{"compound": "La2N2S", "space_group": "C2/c, monoclinic", "method": "r2SCAN shifted to the HSE06 gap", "calculated excess of the optical onset over the energy gap [eV]": 0.19, "photon energy hν at the 10 per micron onset of direct absorption [eV]": 2.88, "α_direct at λ = 589 nm [per μm]": 1.2, "ideal solar conversion efficiency of a 0.5 micron thick PV cell without phonon-assisted absorption [%]": 23.7}
{"compound": "OsNaCl6", "space_group": "R-3, rhombohedral", "method": "r2SCAN+rVV10", "cohesive energy including spin-orbit coupling [eV/atom]": 3.18}
{"compound": "CoZnSr2O2Se2", "space_group": "P3m1, trigonal", "method": "r2SCAN", "ΔE_f [eV/atom]": -1.88}
{"compound": "L21-AlTiNi2", "method": "r2SCAN+D3", "spin moment at the Ni site [μB]": 0.00}
{"compound": "Be2OsNi2Pa(111) slab", "space_group": "Cmmm, orthorhombic", "system": "non-spin-polarized", "method": "r2SCAN", "specific surface energy [J m⁻²]": 2.41}
{"compound": "MnYCsCl6", "space_group": "P312, trigonal", "method": "r2SCAN+U+rVV10", "distance between the nearest manganese and chlorine atoms [Å]": 2.55, "distance between the nearest yttrium and chlorine atoms [Å]": 2.64, "distance between the nearest cesium and chlorine atoms [Å]": 3.43}
{"compound": "brannerite-type magnesium metavanadate", "system": "vanadium antisite on the Mg site, at the chemical potential limit most favorable to the defect", "method": "r2SCAN with HSE06 band edges", "defect formation energy ΔH_D,q (q = +2, E_F = E_V) [eV]": -4.04, "defect formation energy ΔH_D,q (q = +1, E_F = E_V) [eV]": -2.01, "defect formation energy ΔH_D,q (q = 0, E_F = E_V) [eV]": 0.99}
{"compound": "TlI3", "space_group": "Pnma", "system": "(001) surface, 4.8 Å film", "method": "WC", "remark": "doubtful: it includes the strain energy of another functional's geometry", "specific surface energy [J m⁻²]": 0.11}
{"compound": "In2CuPd8", "space_group": "C2/m, monoclinic", "method": "r2SCAN", "σ_abs/V for a small spherical nanoparticle in water at λ = 400–700 nm [μm²/μm³]": 19, "σ_abs/V for a small spherical nanoparticle in water at λ = 700–1350 nm [μm²/μm³]": 4.7}
{"compound": "AlB4N4P", "space_group": "R3m, rhombohedral", "system": "[11-20]–[1-100] shear strain: +2.4%", "method": "PBEsol", "lowest zone-center optical phonon frequency (negative if imaginary) [cm-1]": 155.8}
{"compound": "Ge3P4", "space_group": "P-43m, cubic", "method": "r2SCAN+SOC", "energy separation of the spin-split valence bands [meV]": 4, "conduction-band spin splitting Δ_c [meV]": 0.00}
{"compound": "RbIO2Cl2", "space_group": "Cmcm", "method": "r2SCAN+rVV10", "V/N [A^3/atom]": 27.0}
{"compound": "nickel disilicide(311) slab", "space_group": "Fm-3m, cubic", "system": "19.5 Å thin film", "method": "r2SCAN", "WF [eV]": 4.95, "expt.": "NiSi2 (Fm-3m): work function 5.03 eV"}
{"compound": "Be2Zn23S24", "space_group": "P1, triclinic", "method": "r2SCAN", "magnetic moment per atom [μB/atom]": 0.00}
{"compound": "RhMo3", "space_group": "Pm-3n, cubic", "method": "LDA", "calculated VBM–CBM gap [eV]": 0.00}
{"compound": "Na2DyTcO6", "space_group": "P21/c", "system": "ion: H, by: interstitial, directions: 3", "method": "a learned potential (on structures that it relaxed and DFT didn't)", "energy barrier for interstitial hydrogen migration in three dimensions from a machine-learned interatomic potential [eV]": 0.45}